Computed values

According to r²SCAN+SOC, Pb2Te3 (C2/c) (remark: The undoped crystal's own electrons and holes change the coefficient by 10 μV/K or more up to 10¹⁸ per cm³ at 300 K, up to 10¹⁹ at 600 K and up to 10²⁰ at 900 K, and the second set's often at heavier doping and lower temperature too. Those values hang on the gap, and on giving electrons and holes the same relaxation time. r2SCAN usually makes a gap too narrow. HSE06 gives these bands a gap of 0.42 eV) has a undoped Seebeck coefficient (300 K) of -80 μV/K, a undoped Seebeck coefficient (600 K) of -15 μV/K and a undoped Seebeck coefficient (900 K) of 7 μV/K.

According to DFT-r2SCAN, the YMn4Al8(101) surface (I4/mmm, tetragonal) (YMn2Al2 termination above Al) has a work function of 3.83 eV.

According to DFT-r2SCAN, AgBiSCl2 (Cmcm, orthorhombic) has a field gradient Vzz (Ag) of -16.3 ×10²¹ V/m², a field gradient's asymmetry (Ag) of 0.14, a field gradient Vzz (Bi) of 42.6 ×10²¹ V/m², a field gradient's asymmetry (Bi) of 0.24, a quadrupole coupling size (Bi) of 435 MHz and a highest NQR line (Bi) of 72.2 MHz.

At the DFT-r2SCAN level, La3Ag4Zn2 (C2/m) shows an interband ε2 (0.5 eV) of 70, an interband ε2 (0.75 eV) of 56, an interband ε2 (1 eV) of 49, an interband ε2 (1.25 eV) of 34, an interband ε2 (1.5 eV) of 24 and an interband ε2 (2 eV) of 9.4.

According to DFT-HSE06, a v_O center in calcium magnesium tungstate (P21/c, monoclinic) (site 4e at 0.26 0.72 0.45) (remark: further charges may be stable) has a transition level above valence band (+2/+1) of 3.76 eV, a transition level below conduction band (+2/+1) of 1.09 eV and a transition level above valence band (+1/0) of 4.27 eV.

According to PBE+D3, tungsten(IV) chloride (C2/m, monoclinic) has a volume of 23.4 Å³/atom.

At the r²SCAN+U ΔSCF, scaled to measurement level, Sr2Al2O5 (Ima2, orthorhombic) shows an estimated energy of Ce³⁺'s lowest 4f-5d absorption of 3.44 eV.

At the HSE06+SOC level, orthorhombic antiperovskite Ca3GeO (Pnma, orthorhombic) shows a undoped Seebeck coefficient (c, 900 K) of 22 μV/K.

At the r²SCAN with hybrid band edges level, a Nb0.5Zr0.5O1.64N0.41/4H-SiC stack (remark: a learned potential made the glass) shows a hole barrier of 1.22 eV.

According to DFT-r2SCAN, MgZr2TiC (P4/mmm, tetragonal) has a colour CIELAB (L*) of 76, a colour CIELAB (a*) of -2, a colour CIELAB (b*) of 3 and a colour CIELAB (C*) of 4.

According to DFT-r2SCAN, Bi2TiO5 (Cmc21, orthorhombic) has a rms displacement at 298 K (O, a) of 0.121 Å, a rms displacement at 298 K (O, b) of 0.114 Å and a rms displacement at 298 K (O, c) of 0.116 Å.

At the r²SCAN+rVV10 with HSE06 band edges level, an In_Al center in chalcopyrite InAlAs2 (in the growth that favours it most) shows a formation energy with Fermi level at valence band top (charge 0) of 0.10 eV.

At the r²SCAN+U+rVV10 level, CsMnTiBr6 (C2, monoclinic) shows an electron density of states mass of 8.0 m_e, an effective density of conduction states at 300 K of 5.7e+20 per cm³, a distance to the next conduction band of its spin of 0.06 eV, a distance to the conduction bottom of the other spin of 0.70 eV, a hole mass of 6.7 m_e and a hole density of states mass of 7.2 m_e.

According to DFT-r2SCAN, D022 niobium trialuminide (I4/mmm, tetragonal) (at 300 K) has a median speed (heat carriers along the best direction) of 2.8 km/s and a median lifetime (heat carriers along the best direction) of 11 ps.

At the r²SCAN+U level, Sr2CoNpO6 (P21/c, monoclinic) shows a sizes of spin moments (with spin-orbit coupling, Co) of 2.57 μB, a sizes of spin moments (with spin-orbit coupling, Np) of 1.10 μB and a net spin moment (with spin-orbit coupling) of 3.95 μB per formula unit.

According to DFT-r2SCAN, Sc3SnO (Pm-3m, cubic) has a mass that the first step takes up as Mg of 2.6 %.